Calculated properties

With r2SCAN, we obtain for CoRuZnGe [F-43m] a per-atom electron population of the occupied Ge(4s) states of 1.4, a barycentre of the filled part of the Ge 4s band referenced to the Fermi energy of -10.03 eV, a per-atom electron population of the occupied Ge(4p) states of 3.1 and a barycentre of the filled part of the Ge 4p band referenced to the Fermi energy of -4.72 eV.